## TiVHf2S8 (space group P-3m1)
PBEsol+DMFT results
linear specific heat coefficient γ: 35.76 mJ/(mol K²)

## LaAg2TeO6 (space group P21/c)
r2SCAN results
energy above the convex hull: 72 meV/atom
cohesive energy (E_coh): 4.34 eV atom⁻¹
DOS at the Fermi level: 0.21 per eV per atom
bare electronic specific heat coefficient γ: 5.0 mJ/(mol K²)
mass per unit volume: 7.02 g/cm³
formation energy with SOC: -1.431 eV atom⁻¹

## Mg3Ir2Si (space group Fd-3m)
r2SCAN results
energy above the convex hull: 0.0 meV/atom
cohesive energy (E_coh): 4.59 eV atom⁻¹
DOS at the Fermi level: 0.28 per eV per atom
bare electronic specific heat coefficient γ: 4.02 mJ/(mol K²)
mass per unit volume: 8.30 g/cm³
formation energy with SOC: -0.570 eV atom⁻¹

## Co2As (space group Amm2)
r2SCAN+DMFT at 600 K with a fixed double counting results
smaller of the magnetic-ion shares of the valence and conduction band edge states in DMFT, taken as 0 when no gap exists or a wide band sets it: 0.00 %
electronic heat capacity coefficient by DMFT: 19.8 mJ/(mol K²)

## TiNi2ZnAl4 (space group I4/mmm)
r2SCAN results
energy above the convex hull: 31 meV/atom
cohesive energy (E_coh): 4.26 eV atom⁻¹
DOS at the Fermi level: 0.49 per eV per atom
bare electronic specific heat coefficient γ: 9.20 mJ/(mol K²)
mass per unit volume: 5.20 g/cm³

## CeHf2N4 (space group Cmcm)
r2SCAN results
energy above the convex hull: 4 meV/atom
cohesive energy (E_coh): 6.95 eV atom⁻¹
DOS at the Fermi level: 0.013 per eV per atom
bare electronic specific heat coefficient γ: 0.21 mJ/(mol K²)
mass per unit volume: 10.19 g/cm³
formation energy with SOC: -1.824 eV atom⁻¹

## TiAl7 (space group Fm-3m)
PBEsol+DMFT results
linear specific heat coefficient γ: 12.832 mJ/(mol K²)

## Y5Ir2Sn (space group I4/mcm)
r2SCAN results
energy above the convex hull: 27 meV/atom
cohesive energy (E_coh): 5.58 eV atom⁻¹
DOS at the Fermi level: 0.91 per eV per atom
bare electronic specific heat coefficient γ: 17.20 mJ/(mol K²)
mass per unit volume: 7.70 g/cm³
formation energy with SOC: -0.813 eV atom⁻¹

## Ni4Al (space group I4/m)
PBEsol+DMFT results
linear specific heat coefficient γ: 17.440 mJ/(mol K²)

## V6InGa (space group Pm-3), double counting: fixed, bands: pbesol, kelvin: 600
PBEsol+DMFT at 600 K with a fixed double counting results
smaller of the magnetic-ion shares of the valence and conduction band edge states in DMFT, taken as 0 when no gap exists or a wide band sets it: 0.00 %
electronic heat capacity coefficient by DMFT: 80.0 mJ/(mol K²)

## MgScNi, (001) film, about 8 Å thick (on the ordered crystal's own axes)
PBEsol+DMFT results
linear specific heat coefficient γ: 6.552 mJ/(mol K²)

## NbP2 (space group C2/m)
PBEsol+DMFT results
linear specific heat coefficient γ: 0.300 mJ/(mol K²)

## Sc5AgAl4 (space group P4/mmm)
r2SCAN results
energy above the convex hull: 9 meV/atom
cohesive energy (E_coh): 4.17 eV atom⁻¹
DOS at the Fermi level: 0.62 per eV per atom
bare electronic specific heat coefficient γ: 14.5 mJ/(mol K²)
mass per unit volume: 3.78 g/cm³

## Cu3Ru4O12 (space group Im-3)
r2SCAN+U results
energy above the convex hull: 0.0 meV/atom
DOS at the Fermi level: 0.25 per eV per atom
bare electronic specific heat coefficient γ: 11.0 mJ/(mol K²)
mass per unit volume: 6.56 g/cm³

## Rb3Mn2InCl9 (space group P-3m1)
r2SCAN+U+rVV10 results
energy above the convex hull: 53 meV/atom
DOS at the Fermi level: 0.13 per eV per atom
bare electronic specific heat coefficient γ: 4.5 mJ/(mol K²)
mass per unit volume: 3.28 g/cm³

## amorphous Fe0.72Co0.08B0.2
r2SCAN results
remark: a learned potential made the glass
S_vib at T = 300 K: 3.01 k_B per atom
zero-point energy per atom: 48.9 meV/atom

## Mo2VS3Se3 (space group Cm)
PBEsol+DMFT results
linear specific heat coefficient γ: 13.725 mJ/(mol K²)

## PaTcSiH2 (space group Cmcm)
r2SCAN results
energy above the convex hull: 26 meV/atom
cohesive energy (E_coh): 4.92 eV atom⁻¹
DOS at the Fermi level: 0.57 per eV per atom
bare electronic specific heat coefficient γ: 6.70 mJ/(mol K²)
mass per unit volume: 10.07 g/cm³
formation energy with SOC: -0.536 eV atom⁻¹

## Y4Ga12Al (space group Im-3m)
r2SCAN results
energy above the convex hull: 39 meV/atom
cohesive energy (E_coh): 3.70 eV atom⁻¹
DOS at the Fermi level: 0.41 per eV per atom
bare electronic specific heat coefficient γ: 16.5 mJ/(mol K²)
mass per unit volume: 6.24 g/cm³

## AgAu8Ge2 (space group C2/m)
r2SCAN results
energy above the convex hull: 96 meV/atom
cohesive energy (E_coh): 3.38 eV atom⁻¹
DOS at the Fermi level: 0.30 per eV per atom
bare electronic specific heat coefficient γ: 7.8 mJ/(mol K²)
mass per unit volume: 15.12 g/cm³
formation energy with SOC: 0.074 eV atom⁻¹

## CuSbS (space group Pmn21)
r2SCAN results
energy above the convex hull: 105 meV/atom
cohesive energy (E_coh): 3.27 eV atom⁻¹
DOS at the Fermi level: 0.35 per eV per atom
bare electronic specific heat coefficient γ: 2.43 mJ/(mol K²)
mass per unit volume: 6.12 g/cm³
formation energy with SOC: -0.135 eV atom⁻¹

## La6CSe5 (space group C2/m)
r2SCAN+rVV10 results
energy above the convex hull: 0.0 meV/atom
cohesive energy (E_coh): 5.83 eV atom⁻¹
DOS at the Fermi level: 0.45 per eV per atom
bare electronic specific heat coefficient γ: 12.8 mJ/(mol K²)
mass per unit volume: 6.35 g/cm³

## Os2B3 (space group P63/mmc)
PET-OMAD-S (machine-learned potential) results
entropy at 298.15 K: 79.05 J/(mol K)

## (C6H8N4)I2 (space group C2/m)
r2SCAN+rVV10 results
Cv(50 K): 74 J/(mol K)
Cv(100 K): 108 J/(mol K)
Cv(200 K): 152 J/(mol K)
Cv(298 K): 200 J/(mol K)
Cv(600 K): 318 J/(mol K)
Cv(1000 K): 394 J/(mol K)